Calculations on hexagonal SmHS in P6̄m2, #187 with DFT (r2SCAN) yield a Sm–H nearest-neighbor distance of 2.22 Å and a Sm–S nearest-neighbor distance of 2.93 Å. Calculations on trigonal CdCeNaCl₆ in P3̄1c, #163 with r2SCAN+U yield a Cd–Cl nearest-neighbor distance of 2.65 Å, a Ce–Cl nearest-neighbor distance of 2.78 Å and a Na–Cl nearest-neighbor distance of 2.86 Å. With DFT (r2SCAN), we obtain for hexagonal ZnIrNb in P6̄2m, #189 an Ir–Zn nearest-neighbor distance of 2.62 Å and a Nb–Ir nearest-neighbor distance of 2.72 Å. With r2SCAN+rVV10, we obtain for ScSeAt in Pmmn a Sc–Se nearest-neighbor distance of 2.68 Å and a Sc–At nearest-neighbor distance of 2.98 Å. Calculations on orthorhombic Cu₄Nd₃Ge₄ in Immm, #71 with DFT (r2SCAN) yield a d_NN(Cu–Cu) of 2.47 Å, a Cu–Ge nearest-neighbor distance of 2.51 Å and a Nd–Ge nearest-neighbor distance of 3.01 Å. With r2SCAN+U, we obtain for trigonal NpNiCeO₆ in P3̄1c, #163 a Np–O nearest-neighbor distance of 2.06 Å, a Ni–O nearest-neighbor distance of 2.07 Å and a Ce–O nearest-neighbor distance of 2.28 Å. Calculations on orthorhombic Y₄Ge₇ in C222₁, #20 with DFT (r2SCAN) yield a d_NN(Ge–Ge) of 2.45 Å and an Y–Ge nearest-neighbor distance of 2.97 Å. With r2SCAN+rVV10, we obtain for hexagonal Ag₃BO₃ in P6₃/mmc, #194 a B–O nearest-neighbor distance of 1.37 Å and an Ag–O nearest-neighbor distance of 2.19 Å. Calculations on rhombohedral Au₄HfSc₃ in R3̄m, #166 with DFT (r2SCAN) yield a Hf–Au nearest-neighbor distance of 2.88 Å and a Sc–Au nearest-neighbor distance of 2.90 Å. With DFT (r2SCAN), we obtain for Tb4PdGa12 in Im-3m a Pd–Ga nearest-neighbor distance of 2.55 Å, a d_NN(Ga–Ga) of 2.76 Å and a Tb–Ga nearest-neighbor distance of 3.03 Å. With DFT (r2SCAN), we obtain for monoclinic Bi₂ZnPd₇As₂ in C2/m, #12 a Pd–As nearest-neighbor distance of 2.46 Å, a d_NN(Pd–Pd) of 2.74 Å, a Pd–Zn nearest-neighbor distance of 2.74 Å and a Pd–Bi nearest-neighbor distance of 2.82 Å. Calculations on orthorhombic Rh₂MnSr₂ in Immm, #71 with DFT (r2SCAN) yield a Mn–Rh nearest-neighbor distance of 2.56 Å and a Sr–Rh nearest-neighbor distance of 3.15 Å.